Calculated properties

Hf₂Ru in P4/mmm, No. 123, (101) surface, d_slab = 12.3 Å
functional: r2SCAN+SOC
density of states N(E) averaged over approximately EF ± 0.2 eV: 0.768 states/eV per atom

CuP₂Zr in P4/nmm, No. 129
functional: MS-B86bl
density of states N(E) averaged over approximately EF ± 0.2 eV: 0.320 states/eV per atom